First-principles data

GLLB-SC run on wurtzite-derived orthorhombic zinc tin nitride [No. 33] finished: theoretical GLLB-SC direct–fundamental gap difference = 0.00 eV